Calculated properties

Al5GaCo6 (space group Cmmm) by r2SCAN meta-GGA -> unit cell volume 271.0 Å³, number of formula units Z 2
MgIrGe (space group P4/nmm) by DFT (PBEsol) -> unit cell volume 102.1 Å³, number of atoms in the cell 6, volume per atom 17.01 Å³
Mn4SeTe3 (space group P4mm) by PBE+D3(BJ) (remark: not the ground state) -> unit cell volume (8 atoms) 162.4 Å³, volume per atom 20.30 Å³
rock-salt HgO (space group Fm-3m) by DFT-LDA -> unit cell volume 108.9 Å³, number of formula units Z 4
Hf5Ni (space group P2/m) by r2SCAN meta-GGA -> unit cell volume 120.6 Å³, number of formula units Z 1
Pd6YLa (space group Fm-3m) by r2SCAN meta-GGA -> unit cell volume (Z = 4) 570.6 Å³
rocksalt europium sulphide by DFT-LDA -> unit cell volume 180.7 Å³, number of atoms in the cell 8
MgGa2S4 (magnesium gallium sulfide) (space group I-4) by vdW-DF3-opt2 -> unit cell volume 307.4 Å³, number of atoms in the cell 14, volume per atom 21.96 Å³
GeTi2O6 (space group C222) by DFT (PBE) -> unit cell volume 346.2 Å³, number of formula units Z 2
Ta2Se5 (space group P21/m) by r²SCAN+rVV10 -> unit cell volume 628.9 Å³, number of atoms in the cell 28
C3H6Se (space group P2_1/c) by r²SCAN+D4 -> unit cell volume (Z = 4) 388.6 Å³
In4PdNi (space group P4/mmm) by MS2 -> unit cell volume (6 atoms) 121.6 Å³
Ruddlesden-Popper Al2La2SrO7 (space group I4/mmm) by HSE06 hybrid DFT -> unit cell volume 287.5 Å³, number of atoms in the cell 24
cubic scandium(III) fluoride by optB86b-vdW -> unit cell volume (Z = 1) 65.92 Å³
PtBr2 (platinous bromide) (space group P2_1/c) by r²SCAN+D4 -> unit cell volume (6 atoms) 156.8 Å³
Sc6Ge2SeS3 (space group C2/m) by r2SCAN meta-GGA -> unit cell volume 463.7 Å³, number of formula units Z 2
Ag2HgSnSTe3 (space group Cm) by r²SCANh -> unit cell volume (Z = 2) 499.2 Å³
Ni6MgAsP3 (space group Amm2) by r2SCAN meta-GGA -> unit cell volume (Z = 2) 267.0 Å³
Bi2Tl4S5 (space group Pnma) by r²SCAN+rVV10 -> unit cell volume (Z = 4) 1197 Å³
RhIr2Te6 (space group C2/m) by r²SCAN+D3(BJ) -> unit cell volume (18 atoms) 427.9 Å³
VNb2TaTe8 (space group P-3m1) by r2SCAN meta-GGA -> unit cell volume (Z = 1) 340.4 Å³
RbLuS2 (space group R-3m) by r2SCAN meta-GGA -> unit cell volume (hexagonal axes) 314.4 Å³, number of atoms in the cell 12
KRb3Cs2At6 (space group Cm) by PET-MAD-S 1.6 (machine-learned potential) -> unit cell volume 1399 Å³, number of formula units Z 2
zuktamrurite (iron diphosphide) by PET-OMat-S (machine-learned potential) -> unit cell volume (Z = 2) 76.08 Å³
monoclinic copper difluoride (space group P2_1/c) by rVV10 -> unit cell volume 71.88 Å³, number of formula units Z 2
Cd3MgO4 (space group P-43m) by DFT (PBEsol) -> unit cell volume 120.6 Å³, number of atoms in the cell 8
CoSnO3 (cobalt metastannate) (space group R-3) by PET-OMat-S (machine-learned potential) -> unit cell volume (hexagonal axes) 353.9 Å³, number of formula units Z 6
NiRuTa2 (space group P4/mmm) by DFT (PBEsol) -> unit cell volume 58.66 Å³, number of atoms in the cell 4
Si2GeP4 (space group Imma) by r²SCAN+rVV10 -> unit cell volume (Z = 4) 493.2 Å³
AlCo2O4 (space group Imma) by r2SCAN meta-GGA -> unit cell volume (28 atoms) 262.9 Å³
Na2LiSb (space group F-43m) by MACE-MPA-0+D3(BJ) (machine-learned potential) -> unit cell volume 346.2 Å³, number of formula units Z 4
Ga3InPSb3 (space group Amm2) by DFT (PBEsol) -> unit cell volume 443.0 Å³, number of formula units Z 2, volume per atom 27.69 Å³